DFT results

AuGa (space group Pnma), (100) slab, Ga-terminated, with 2 Au beneath | r²SCAN | specific surface energy: 0.9 J/m²
soda ash (space group C2/m), free carriers (electrons) | r2SCAN with spin–orbit coupling | thermopower at 900 K for a doping level of 1e+18 cm⁻³: -574 μV/K | thermopower at 900 K for a doping level of 1e+19 cm⁻³: -377 μV/K | thermopower at 900 K for a doping level of 1e+20 cm⁻³: -189 μV/K
Ba3Pt2 (space group R-3m) | r2SCAN+rVV10 | wavelength at the reflectance minimum: 600 nm | reflectance at the local minimum of the reflection spectrum: 22 %
a-SiAlON (29.1 at.% Si, 7.7 at.% Al, 49.9 at.% O and 13.3 at.% N) | r2SCAN+rVV10 (remark: a learned potential made the glass) | mass density: 2.67 g/cc